Calculated properties

Cu9SbAs2S12 [I-42m, No. 121]; r2SCAN; one-dimensional rms displacement of Cu atoms at 298 K: 0.122 angstrom; one-dimensional rms displacement of Sb atoms at 298 K: 0.089 angstrom; one-dimensional rms displacement of As atoms at 298 K: 0.084 angstrom; one-dimensional rms displacement of S atoms at 298 K: 0.096 angstrom
Na4Sn2Si3O12 [R-3c]; r2SCAN; one-dimensional rms displacement of Na atoms at 298 K: 0.143 angstrom; one-dimensional rms displacement of Sn atoms at 298 K: 0.060 angstrom; one-dimensional rms displacement of Si atoms at 298 K: 0.065 angstrom; one-dimensional rms displacement of O atoms at 298 K: 0.106 angstrom
Ni3P [I-4]; r2SCAN; one-dimensional rms displacement of Ni atoms at 298 K: 0.077 angstrom; one-dimensional rms displacement of P atoms at 298 K: 0.069 angstrom
B2 NiBe; r2SCAN; one-dimensional rms displacement of Ni atoms at 298 K: 0.061 angstrom; one-dimensional rms displacement of Be atoms at 298 K: 0.078 angstrom
Cu2HgSiTeS3 [Cm, No. 8]; r2SCAN; one-dimensional rms displacement of Cu atoms at 298 K: 0.140 angstrom; one-dimensional rms displacement of Hg atoms at 298 K: 0.166 angstrom; one-dimensional rms displacement of Te atoms at 298 K: 0.108 angstrom; one-dimensional rms displacement of S atoms at 298 K: 0.110 angstrom
Sr2BiScO6 [P21/c, No. 14]; r2SCAN; one-dimensional rms displacement of Sr atoms at 298 K: 0.086 angstrom; one-dimensional rms displacement of Bi atoms at 298 K: 0.054 angstrom; one-dimensional rms displacement of Sc atoms at 298 K: 0.063 angstrom; one-dimensional rms displacement of O atoms at 298 K: 0.091 angstrom
SiO2 [I-42d, No. 122]; r2SCAN; one-dimensional rms displacement of Si atoms at 298 K: 0.082 angstrom; one-dimensional rms displacement of O atoms at 298 K: 0.113 angstrom
Cs2NiFe(CN)6 [Fm-3m]; r2SCAN; one-dimensional rms displacement of Cs atoms at 298 K: 0.175 angstrom; one-dimensional rms displacement of Ni atoms at 298 K: 0.089 angstrom; one-dimensional rms displacement of Fe atoms at 298 K: 0.084 angstrom; one-dimensional rms displacement of C atoms at 298 K: 0.106 angstrom; one-dimensional rms displacement of N atoms at 298 K: 0.137 angstrom
huntite-type GdCr3(BO3)4; r²SCAN+U; one-dimensional rms displacement of Gd atoms at 298 K: 0.076 angstrom; one-dimensional rms displacement of Cr atoms at 298 K: 0.058 angstrom; one-dimensional rms displacement of B atoms at 298 K: 0.068 angstrom; one-dimensional rms displacement of O atoms at 298 K: 0.081 angstrom
Ba2MnB6O12 [R-3, No. 148]; r²SCAN+U; one-dimensional rms displacement of Ba atoms at 298 K: 0.095 angstrom; one-dimensional rms displacement of Mn atoms at 298 K: 0.091 angstrom; one-dimensional rms displacement of B atoms at 298 K: 0.093 angstrom; one-dimensional rms displacement of O atoms at 298 K: 0.109 angstrom
RbZnBP2O8 [P-1, No. 2]; r2SCAN; one-dimensional rms displacement of Rb atoms at 298 K: 0.166 angstrom; one-dimensional rms displacement of Zn atoms at 298 K: 0.106 angstrom; one-dimensional rms displacement of B atoms at 298 K: 0.095 angstrom; one-dimensional rms displacement of P atoms at 298 K: 0.092 angstrom; one-dimensional rms displacement of O atoms at 298 K: 0.116 angstrom
HfP2 [Pnma]; r2SCAN; one-dimensional rms displacement of Hf atoms at 298 K: 0.058 angstrom; one-dimensional rms displacement of P atoms at 298 K: 0.068 angstrom
CaCu5-type LaCu5 [P6/mmm, No. 191]; r2SCAN; one-dimensional rms displacement of La atoms at 298 K: 0.101 angstrom; one-dimensional rms displacement of Cu atoms at 298 K: 0.095 angstrom
GeSi [Pmma, No. 51]; r2SCAN; one-dimensional rms displacement of Ge atoms at 298 K: 0.080 angstrom; one-dimensional rms displacement of Si atoms at 298 K: 0.080 angstrom
LaSbO4 [P21/c, No. 14]; r2SCAN; one-dimensional rms displacement of La atoms at 298 K: 0.082 angstrom; one-dimensional rms displacement of Sb atoms at 298 K: 0.068 angstrom; one-dimensional rms displacement of O atoms at 298 K: 0.096 angstrom
Rh2P [Fm-3m]; r2SCAN; one-dimensional rms displacement of Rh atoms at 298 K: 0.061 angstrom; one-dimensional rms displacement of P atoms at 298 K: 0.064 angstrom
Ti2Fe3Sb2 [R3m, No. 160]; r2SCAN; one-dimensional rms displacement of Ti atoms at 298 K: 0.069 angstrom; one-dimensional rms displacement of Fe atoms at 298 K: 0.066 angstrom; one-dimensional rms displacement of Sb atoms at 298 K: 0.063 angstrom
α-HfNBr; r²SCAN+rVV10; one-dimensional rms displacement of Hf atoms at 298 K: 0.081 angstrom; one-dimensional rms displacement of N atoms at 298 K: 0.087 angstrom; one-dimensional rms displacement of Br atoms at 298 K: 0.133 angstrom
BaSn3 [P63/mmc, No. 194]; r2SCAN; one-dimensional rms displacement of Ba atoms at 298 K: 0.129 angstrom; one-dimensional rms displacement of Sn atoms at 298 K: 0.125 angstrom
La2Ni2Zn [Immm]; r2SCAN; one-dimensional rms displacement of La atoms at 298 K: 0.117 angstrom; one-dimensional rms displacement of Ni atoms at 298 K: 0.131 angstrom; one-dimensional rms displacement of Zn atoms at 298 K: 0.107 angstrom
barytocalcite BaCa(CO3)2; r2SCAN; one-dimensional rms displacement of Ba atoms at 298 K: 0.099 angstrom; one-dimensional rms displacement of Ca atoms at 298 K: 0.088 angstrom; one-dimensional rms displacement of C atoms at 298 K: 0.094 angstrom; one-dimensional rms displacement of O atoms at 298 K: 0.121 angstrom
ErTi2Ga4 [I4/mmm, No. 139]; r2SCAN; one-dimensional rms displacement of Er atoms at 298 K: 0.085 angstrom; one-dimensional rms displacement of Ti atoms at 298 K: 0.073 angstrom; one-dimensional rms displacement of Ga atoms at 298 K: 0.091 angstrom
NiTiTeO6 [P-31c, No. 163]; r²SCAN+U; one-dimensional rms displacement of Ni atoms at 298 K: 0.074 angstrom; one-dimensional rms displacement of Ti atoms at 298 K: 0.072 angstrom; one-dimensional rms displacement of Te atoms at 298 K: 0.059 angstrom; one-dimensional rms displacement of O atoms at 298 K: 0.073 angstrom
YbIn2Se4 [Cccm, No. 66]; r²SCAN+rVV10; one-dimensional rms displacement of Yb atoms at 298 K: 0.128 angstrom; one-dimensional rms displacement of In atoms at 298 K: 0.121 angstrom; one-dimensional rms displacement of Se atoms at 298 K: 0.114 angstrom